DFT results

Crystal	Space group	Method	Pugh's ductility index (B/G)	Longitudinal sound velocity vL [km s⁻¹]	Transverse elastic wave velocity vt [km s⁻¹]	Debye velocity [km s⁻¹]	Debye temperature θD [K]	Glass limit of κ_lat [W/(m K)]
Ba2GeTe4	Ama2	r²SCAN+rVV10	1.97	2.72	1.50	1.67	147	0.28